Mo$_{4}$CuNa$_{7}$O$_{16}$(001) (#10)
functional: r²SCAN
surface formation energy: 0.3 J/m^2

CaSr$_{2}$BN$_{3}$ (#123), neutral V$_{\mathrm{B}}$ defect, under boron-rich conditions
functional: r²SCAN
formation energy of the unrelaxed defect: 7.42 eV
change in total magnetization: 1 Bohr magnetons

amorphous Si79B21 oxide
functional: r²SCAN with HSE06's shift
remark: a learned potential made the glass
calculated optical band gap (Tauc): 8.288 eV
n (λ = 633 nm): 1.465

K3B6O10Cl (R3m)
functional: r²SCAN
distance to the convex hull: 0.0 meV atom⁻¹
cohesive energy of the solid: 6.03 eV atom⁻¹
volumetric mass density: 2.42 g cm⁻³
lab value: density 2.428 g/cm³ (calculated from X-ray cell, X-ray diffraction)

Bi$_{2}$WHf$_{6}$ (#189)
functional: r²SCAN
calculated band gap: 0.0 eV

CoNiCuGa2 (P3m1)
functional: PBEsol
lowest zone-centre optic mode frequency (negative when imaginary): 101.7 cm⁻¹

C$_{7}$H$_{15}$F$_{6}$N$_{2}$O$_{2}$P (#4)
functional: HSE06
calculated direct gap E$_{g}$^dir: 6.42 eV
bandgap calculated with spin–orbit coupling (SOC): 6.42 eV

Sc$_{8}$Ge$_{3}$PSe$_{4}$ (#166)
functional: r²SCAN
calculated band gap: 0.0 eV

PuK$_{6}$Br$_{8}$ (#148)
functional: r²SCAN+rVV10
distance to the convex hull: 43 meV atom⁻¹
cohesive energy of the solid: 3.31 eV atom⁻¹
volumetric mass density: 3.58 g cm⁻³
formation energy E$_{f}$ calculated with spin–orbit coupling (SOC): -1.877 eV atom⁻¹

MnCoCuTe$_{3}$ (#11)
functional: r²SCAN+rVV10
plasma frequency: 2.27 eV
square root of the mean-square Fermi velocity: 3.88 ×10⁵ m/s
electrical resistivity times electron MFP: 40.8 ×10⁻¹⁶ Ω m²
smallest principal plasma frequency: 0.85 eV
largest principal value of ω$_{p}$: 3.49 eV
ρ × λ (best axis): 18.8 ×10⁻¹⁶ Ω m²

SnGa$_{3}$Ag$_{12}$ (#123)
functional: r²SCAN
electronic density of states N(E$_{F}$) with SO coupling: 0.32 per eV per atom

PdKCsBr$_{4}$ (#47)
functional: r²SCAN+rVV10 shifted to the HSE06 gap
index of refraction along a at a wavelength of 589 nm: 1.66
real part of the refractive index for E ∥ b at 589 nm: 1.97
n$_{c}$(589 nm): 1.93